Simulation summary

## triclinic NiSc2SbO6 in P-1, No. 2
r2SCAN+U+rVV10 results
mass density: 4.90 g/cc
energy above the convex hull of competing phases: 86 meV per atom

## Pd9Te4 in P21/c
r2SCAN results
shear elastic modulus: 29.2 GPa
Young's modulus E: 80.4 GPa
Poisson ratio: 0.38
mass density: 10.3 g/cc
bulk modulus: 108 GPa
universal anisotropy: 0.37
lab value: density 10.64 g/cm³ (telluropalladinite, calculated from cell, X-ray)